According to derived from HSE06, and from the study of self-trapping (r²SCAN+rVV10, with the carrier's self-interaction removed), with any spin-orbit correction, K19BaOC8N16F3 [Cm, monoclinic] has a calculated band gap, with any spin-orbit shift, less the depth of the self-trapped hole's level of 2.39 eV. At the derived from HSE06+D3, and from the study of self-trapping (r²SCAN, with the carrier's self-interaction removed), with any spin-orbit correction level, orthorhombic CaTiO3 [Pnma] shows a calculated band gap, with any spin-orbit shift, less the depth of the self-trapped hole's level of 2.67 eV. According to derived from HSE06, and from the study of self-trapping (r²SCAN+rVV10, with the carrier's self-interaction removed), with any spin-orbit correction, SrGeO2 [Pmmn, orthorhombic] has a calculated band gap, with any spin-orbit shift, less the depth of the self-trapped hole's level of 1.97 eV. At the derived from HSE06, and from the study of self-trapping (r²SCAN, with the carrier's self-interaction removed), with any spin-orbit correction level, AlCuCl4 [P-42c, tetragonal] shows a calculated band gap, with any spin-orbit shift, less the depth of the self-trapped hole's level of 3.73 eV.